Simulation summary

Within r2SCAN, LaZn₉Al₂ (No. 141) is found to have a mean Bader charge on lanthanum atoms of 1.45 e, a mean Bader charge on zinc atoms of -0.35 e and a mean Bader charge on aluminum atoms of 0.87 e.